MgTa<sub>2</sub>Co<sub>2</sub> [P4/mbm]
functional: r2SCAN
sizes of spin moments (with spin-orbit coupling, Co): 0.88 μB